| Crystal | Space group | Case | Functional | Result |
|---|---|---|---|---|
| Al4Sb3As | P-43m | (100) surface | the study of adsorption in HSE06+D4 (starting from r²SCAN+rVV10's structures) | adsorption energy of O by HSE06+D4 -2.30 eV; adsorption energy of S by HSE06+D4 -2.32 eV; adsorption energy of O less that of S by HSE06+D4 0.02 eV |
| Nb$_{3}$Mo | Fm$\bar{3}$m | (110) face | the study of adsorption in HSE06+D4 (starting from r²SCAN's structures) | adsorption energy of O by HSE06+D4 -2.35 eV |
| Ti$_{2}$NbGa | Cmcm | (001) face | the study of adsorption in HSE06+D4 (starting from r²SCAN's structures) | adsorption energy of O by HSE06+D4 -3.351 eV |